With r2SCAN+rVV10, we obtain for a La2O2S(0001)/Y2Ge2O7(100) stack an ideal work of separation of 1.44 J/m2, a minimum interfacial distance of 1.74 angstrom and an interface dipole Δ of -0.0913 eV. With r2SCAN+rVV10 with HSE06 band edges, we obtain for O on P's site in In4AsP3 in Amm2 (site 4d at 0 0.25 0.62, in the growth that favours it most) a formation energy (E_F = E_g/2) of 1.50 eV. Calculations on CaMgSi in Pnma, #62 with r2SCAN with spin–orbit coupling (remark: The undoped crystal's own electrons and holes change the coefficient by 10 μV/K or more up to 10¹⁸ per cm³ at 300 K, up to 10¹⁹ at 600 K and up to 10²⁰ at 900 K, and the second set's often at heavier doping and lower temperature too. Those values, of which some even have their sign reversed, hang on the gap, and on giving electrons and holes the same relaxation time. r2SCAN usually makes a gap too narrow. HSE06 gives these bands a gap of 0.29 eV) yield an intrinsic Seebeck coefficient at 600 K of -24 μV K⁻¹ and an intrinsic Seebeck coefficient at 900 K of -28 μV K⁻¹. With r²SCAN, we obtain for Tl3AsO4 in P63, #173 (T/K = 300) a phononic part of the thermal conductivity of 0.66 W m⁻¹ K⁻¹, an isotopically pure lattice thermal conductivity of 0.67 W m⁻¹ K⁻¹, a lattice thermal conductivity κ_L for 100 nm grains of 0.57 W m⁻¹ K⁻¹, a lattice thermal diffusivity of 0.41 mm²/s, a volumetric heat capacity at constant volume of 1.61 MJ/(m³ K) and a heat-capacity-weighted anharmonic linewidth (% of frequency) of 5.1. Calculations on Ca3Zn4Sn4 in Immm with r²SCAN yield a reflectance at 450 nm of 62 %, a reflectance at 550 nm of 60 %, a reflectance at 633 nm of 59 % and a reflectance at 650 nm of 58 %. Calculations on LiAcI4 in C2/m, #12 with HSE yield a computed minimum direct band gap of 3.49 eV, a computed electronic band gap E_g with SOC included of 3.09 eV and a computed direct band gap with SOC of 3.27 eV. With r²SCAN, we obtain for NiSbTe in Pmn21, #31 a formation energy per atom of -0.21 eV per atom. Calculations on C26H20MnN10O4S2 in P-1, #2 with r2SCAN+rVV10 yield a shortest Mn–N distance of 2.11 angstrom. With r2SCAN+rVV10, we obtain for C10H17N3O6 in P-1, #2 a shortest H–O distance of 0.97 angstrom, a shortest C–H distance of 1.08 angstrom, a shortest O–N distance of 1.23 angstrom, a shortest C–O distance of 1.26 angstrom, a NN C–C separation of 1.37 angstrom and a shortest C–N distance of 1.43 angstrom. With r2SCAN+rVV10 with HSE06 band edges, we obtain for Sn on the In site (Sn_In) in In2Se2S in I41md, #109 (growth conditions giving the lowest defect formation energy) a defect formation energy of the +1 charge state for E_F at the valence band edge of -0.73 eV and a defect formation energy of the -1 charge state for E_F at the valence band edge of 2.07 eV. With r²SCAN, we obtain for Cu3POSe3 in Cm, #8 a formation energy per atom of -0.41 eV per atom. With r2SCAN+U, we obtain for AgCuFe2O4 in P-6m2, #187 a phonon free energy at 50 K of 59 meV atom⁻¹, a phonon free energy at 100 K of 56 meV atom⁻¹, a phonon free energy at 200 K of 45 meV atom⁻¹, a phonon free energy at 298 K of 26 meV atom⁻¹, a phonon free energy at 600 K of -71 meV atom⁻¹ and a phonon free energy at 1000 K of -256 meV atom⁻¹. With HSE06 with spin–orbit coupling, we obtain for n-type conduction in Bi3AsS6 in Cmc21, #36 a Seebeck coefficient S at T = 300 K and doping concentration 1e+18 cm⁻³ of -628 μV K⁻¹, a Seebeck coefficient S at T = 300 K and doping concentration 1e+19 cm⁻³ of -430 μV K⁻¹, a Seebeck coefficient S at T = 300 K and doping concentration 1e+20 cm⁻³ of -234 μV K⁻¹ and a Seebeck coefficient S at T = 300 K and doping concentration 1e+21 cm⁻³ of -47 μV K⁻¹. With GGA-PBEsol, we obtain for FeAlH6 in R-3 a lowest zone-centre optic mode frequency (negative when imaginary) of -175.2 cm-1. With r2SCAN+U+rVV10, we obtain for NaTl2VCl6 in C2/m, #12 a formation energy relative to the convex hull of 19 meV atom⁻¹, a crystallographic density D_x of 4.29 g/cm³ and a DFT+SOC formation energy of -1.451 eV per atom. Calculations on Mg4Se3S in R3m with Boltzmann equation in r2SCAN yield a Wigner coherence term as a fraction of the total lattice thermal conductivity at 300 K (r2SCAN, Boltzmann transport) of 0.97 %, a max/min LTC anisotropy at 300 K (DFT-r2SCAN + BTE) of 1.47, a worst-direction phonon thermal conductivity k_ph at 300 K (Boltzmann transport, r2SCAN) of 12.90 W m⁻¹ K⁻¹, a mean phonon Γ/ω (r2SCAN, 300 K) of 0.7 % and a directionally averaged lattice thermal conductivity κ_L at 300 K from the r2SCAN phonon BTE of 16.95 W m⁻¹ K⁻¹.